AlCu2Y in P6_3/mmc was studied in r²SCAN, where its interband part of Im ε(ω) at a photon energy of 0.5 eV equals 51, its interband part of Im ε(ω) at a photon energy of 0.75 eV equals 29, its interband part of Im ε(ω) at a photon energy of 1 eV equals 25, its interband part of Im ε(ω) at a photon energy of 1.25 eV equals 17, its interband part of Im ε(ω) at a photon energy of 1.5 eV equals 11 and its interband part of Im ε(ω) at a photon energy of 2 eV equals 15.
STcTe in F-43m was studied in r²SCAN, where its average Bader volume per Tc atom equals 14.0 Å3, its average Bader volume per Te atom equals 29.4 Å3 and its average Bader volume per S atom equals 21.6 Å3.
Nb on the Te site (Nb_{Te}) (site 1 of 2) in AgO8Te2Y in I-4 (1 in 8) was studied in r2SCAN+D3(BJ)-ATM, where its ΔE_sub equals -5.9 eV.
Al2NiS4 in Imma was studied in r²SCAN, where its electron effective mass along the b axis equals 1.1 m_e, its conduction-band effective mass along a equals 1.3 m_e and its electron effective mass along c equals 1.7 m_e.
Within r2SCAN+rVV10 with HSE06 band edges, rhombohedral SrSn2As2(0001) on top of ferroelectric orthorhombic HfO2(100) (remark: this method failed a lab check: a barrier's change between two metals on one substrate) is found to have an electron injection barrier of 1.67 eV and a hole injection barrier of 4.37 eV.
Within r²SCAN, the vacancy-Mg pair (V_{As}–Mg_{Ga}) in AsGa is found to have a metastable (+1/+2) defect level above the top of the valence band of 0.06 eV and a metastable (0/+1) defect level above the top of the valence band of -0.19 eV.
In0.5Ga0.5Sb/In0.1875Al0.8125Sb on In0.1875Al0.8125Sb(001) was studied in HSE06 + SOC, where its conduction band lineup (second layer measured from the first layer) equals 0.762 eV, its valence band lineup (first layer measured from the second layer) equals 0.439 eV, its calculated band gap Eg of the first layer equals 0.281 eV and its calculated band gap Eg of the second layer equals 1.482 eV.
Within r²SCAN, F12HgPd4 in I4/mmm is found to have a distance between the nearest palladium and fluorine atoms of 2.01 Å and a distance between the nearest mercury and fluorine atoms of 2.41 Å.
O6SnSrTe in P312 was studied in r²SCAN, where its constant-volume specific heat capacity at 298 K equals 0.388 J/g·K.
Within r²SCAN, the (103) surface plane of B2Ir11RhSc2Sn2 in P4mm is found to have a surface formation energy of 2.3 J/m2.
Within r²SCAN, Ca2In8Al in P4/mmm is found to have a CIE L* of 91, an a* of 1, a b* coordinate in CIELAB colour space of 1 and a CIE 1976 a,b chroma of 1.
Within DD-RSH-CAM, Mo on Si's site in 3C-SiC in F-43m is found to have a (+1/+2) defect level above the top of the valence band of 0.73 eV, a (+1/+2) defect level below the bottom of the conduction band of 1.73 eV, a (0/+1) defect level above the top of the valence band of 1.32 eV and a donor ionization energy (0/+1) of 1.14 eV.
Within r²SCAN, CoNb2P in P2_1/m is found to have a Nb 4d electron count per atom (filled states) of 4.3, a Nb 4d-band center vs. EF (occupied states) of -2.71 eV, a Co 3d electron count per atom (filled states) of 7.8, a Co 3d-band center vs. EF (occupied states) of -2.20 eV, a P 3p electron count per atom (filled states) of 3.6 and a P 3p-band center vs. EF (occupied states) of -5.13 eV.
AlBiO3 in Pcca (at 300 K) was studied in r²SCAN, where its lattice thermal conductivity along the a axis equals 6.0 W/mK, its LTC along the b-axis equals 4.6 W/mK and its κph ∥ c equals 2.7 W/mK.
Within PET-OMat-S (machine-learned potential), AgIr7 in P4/mmm (-1.5% biaxial strain in the (110) plane, other dimensions held) is found to have a lowest Γ-point phonon frequency excluding acoustic modes (imaginary reported as negative) of 52.84 cm⁻¹.
Al2GeLa8 in C2/m was studied in r²SCAN, where its width of the hyperbolic region equals 0.00 eV and its mean ε2 over 800–2500 nm (interband only, no Drude term) equals 47.